When beta-germanium disulphide (P2_1/c) (carriers: electrons) is calculated with hybrid DFT (HSE06), the min[E_CB2(k) − E_CB1(k)] for k near the CBM (HSE06, up to 5 eV) is 0.02 eV.
When strontium dialuminate (P6_3/m) is calculated with hybrid DFT (HSE06), the min[E_CB2(k) − E_CB1(k)] for k near the CBM (HSE06, up to 5 eV) is 0.58 eV.